Computed values

Crystal	Space group	Functional	Density [g/cm³]	Mean distance to the nearest neighbour [Å]	Lattice constant a [Å]	Lattice constant b [Å]	Lattice constant c [Å]	Β of the conventional cell [°]
Ta4Se3S5	Cm	rVV10	7.365	2.530	11.94	6.899	6.136	90.81